Simulation summary

r²SCAN predicts that Cd$_3$NaSbO$_6$ (R$\bar{3}$c) has a unit-cell volume (hexagonal axes, Z = 6) of 880.4 Å³.

r2SCAN+rVV10 predicts that CaFe2I6 (C2/m) has a unit-cell volume of 624.9 Å³ and a number of formula units Z of 2.